Formula, Space group, Method, Heat of formation [eV per atom], expt.
LiBF₄ (lithium fluoroborate), Cmcm, PBE0, -3.1, "LiBF4 (orthorhombic): formation enthalpy -1876 kJ/mol, or -3.241 eV/atom (298.15 K)"
BaRu4B4, P42/n, DFT-r2SCAN, -0.3, -
Se₄SrW, I4₁/a, DFT-PBEsol, -0.7, -
Al₂Ir, P4/mmm, DFT-PBEsol, -0.6, -
La(CO3)F, P-62m, DFT-r2SCAN, -2.9, -
AgCdPd₂, I4/mmm, DFT-PBEsol, -0.3, -
Au₄LaSr, Imm2, DFT-r2SCAN, -0.8, -
AcI₃ (actinium triiodide), P6₃/m, r2SCAN+rVV10, -1.8, -
NSc₄Se₃, Pm3̄m, PET-OMAD-S (machine-learned potential), -1.5, -
spinel cadmium gallate, Fd3̄m, DFT-HSE06, -1.7, formation enthalpy -324.1 kcal/mol (298 K)
Rb₃As (rubidium arsenide), P6₃/mmc, r2SCAN+rVV10, -0.4, -
I₂In₂Sn₃, P4̄m2, r2SCAN+rVV10, -0.2, -
TlInTeS, R3m, DFT-r2SCAN, -0.5, -
Ca2ThI6, P2/m, r2SCAN+rVV10, -1.5, -
AgAlMg, Amm2, DFT-r2SCAN, -0.1, -
Au₃Cs₄PtRb, P6₃/mmc, DFT-PBE, -0.2, -
Cu₂LiP₂, I4/mmm, DFT-PBE, -0.3, -
C15 TaV2, Fd-3m, DFT-r2SCAN, -0.1, -
SrHgSn, P3m1, DFT-r2SCAN, -0.6, -
Se₅Te, P1, DFT-PBE, 0.0, -
BaMgO₆Ti₂, P3̄1m, DFT-r2SCAN, -3.2, -
Ba₂HfO₆Ti, Fm3̄m, DFT-HSE06, -3.3, -
LiCdBO₃ (lithium cadmium borate), P6̄, r2SCANh, -2.2, -
Ag₃SbTe₃, R3c, r2SCAN+rVV10, 0.0, -